DFT results

## Er2Ge2O7 (space group No. 92), Ge antisite on the Er site
r²SCAN with HSE06 band edges results
remark: further charges may be stable
emission linewidth at 300 K for hole capture by the -1 charge state: 0.69 eV

## RbCeAuTe3 (space group Cmcm)
r²SCAN+rVV10 results
mh* (∥ a): 0.46 mₑ
hole eff. mass (c direction): 2.1 mₑ
hole effective mass along [010]: 48 mₑ